r2SCAN meta-GGA run on Ru₃Al₂B₂ (Cmmm) finished: volume of the unit cell (Z = 2) = 155.7 Å³
AM05 run on ordered Sc₀.₆Al₀.₄N (R3̄m) finished: volume of the unit cell (hexagonal axes, 30 atoms) = 301.1 Å³, volume per atom = 10.04 Å³
DFT (PBEsol) run on MgCo₂In (P4/mmm) finished: volume of the unit cell (4 atoms) = 55.31 Å³
r2SCAN meta-GGA run on Ca₂La₃Ge₃ (P6₃/mcm) finished: volume of the unit cell = 469.8 Å³, number of formula units Z = 2
r2SCAN meta-GGA run on Mg₅PdIn (P4/mmm) finished: volume of the unit cell = 147.3 Å³, number of atoms in the cell = 7, volume per atom = 21.04 Å³
PET-OMAD-S (machine-learned potential) run on B2 ScAg finished: volume of the unit cell (2 atoms) = 38.62 Å³
r2SCAN meta-GGA run on Mg₂Pd₅Bi (Pbam) finished: volume of the unit cell = 264.0 Å³, number of atoms in the cell = 16, volume per atom = 16.50 Å³
DFT (PBEsol) run on NiCu3 (Pmmm) finished: volume of the unit cell (4 atoms) = 44.21 Å³, volume per atom = 11.05 Å³